URh2Si2 (I4/mmm)
functional: r²SCAN
cell volume (10 atoms): 164.2 Å³

BaSnSb2S6 (C2/c, monoclinic)
functional: r²SCAN
cell volume: 1115 Å³
number of formula units Z: 4

ScIn3GaN5 (R3m, rhombohedral)
functional: HSE06
cell volume (hexagonal axes, 30 atoms): 432.6 Å³
volume per atom: 14.42 Å³

YRh2Sn (Fm-3m, cubic)
functional: PBE
cell volume (16 atoms): 294.6 Å³

NOF (Pnma, orthorhombic)
functional: HSE06+D3
cell volume (Z = 4): 211.4 Å³
volume per atom: 17.62 Å³

HfZrCl8 (P2)
functional: PBE+D3(BJ)
cell volume: 274.2 Å³
number of atoms in the cell: 10

Ba4HfSn3O12 (Im-3m, cubic)
functional: SevenNet-0 (machine-learned potential)
cell volume (40 atoms): 588.8 Å³

NbN (I4_1md, tetragonal)
functional: r²SCAN
cell volume (Z = 4): 86.95 Å³

Hf2GeO6 (Immm, orthorhombic)
functional: r²SCAN
cell volume: 182.3 Å³
number of atoms in the cell: 18
volume per atom: 10.13 Å³

Y2C2HCl (Cm)
functional: r²SCAN
cell volume (Z = 2): 197.2 Å³

Mg3SiSe (P3m1, trigonal)
functional: PBEsol
cell volume: 105.6 Å³
number of formula units Z: 1

Li2PdGe (F-43m)
functional: r²SCAN
cell volume (Z = 4): 218.6 Å³